Within r2SCAN, YMg8Ni4 (I4/mmm, no. 139) is found to have a volume of the conventional unit cell of 451.6 Å³ and a number of formula units Z of 2.
Within PBE, LaYLu2O6 (Pm) is found to have a unit cell volume (Z = 1) of 142.0 Å³.
Pb2CaI6 (P3m1, no. 156) was studied in PET-OMat-S+D3(BJ) (machine-learned potential), where its conventional cell volume equals 369.3 Å³ and its number of atoms in the cell equals 9.
Within r2SCAN, RbCrH2O (R-3m, no. 166) is found to have a volume of the unit cell (hexagonal axes, Z = 9) of 597.1 Å³ and a volume per atom of 13.27 Å³.
Within r2SCAN+D4, SiPNCl6 (C2/m, no. 12) is found to have a conventional cell volume of 920.9 Å³, a number of atoms in the cell of 36 and a volume per atom of 25.58 Å³.
Within PBE, tetragonal hafnium oxide is found to have a volume of the conventional unit cell (Z = 2) of 66.86 Å³.
Ti3Al (P63/mmc) was studied in r2SCAN, where its conventional cell volume equals 132.4 Å³ and its number of formula units Z equals 2.
Within r2SCAN, Ti2SbP (P6_3/mmc, no. 194) is found to have a conventional cell volume of 144.1 Å³ and a number of formula units Z of 2.
Within MACE-MPA-0 (machine-learned potential), LiAg3I4 (C2/m) is found to have a volume of the conventional unit cell (16 atoms) of 465.7 Å³.
Within PET-OMat-S (machine-learned potential), BaMg2P2 (Fddd, no. 70) is found to have a cell volume (40 atoms) of 1029 Å³.
B6AlSb7 (R3) was studied in SevenNet-l3i5 (machine-learned potential), where its unit cell volume (hexagonal axes) equals 838.9 Å³ and its number of atoms in the cell equals 42.
AlHF2 (C2/c, no. 15) was studied in r2SCAN+rVV10, where its conventional cell volume equals 158.7 Å³ and its number of atoms in the cell equals 16.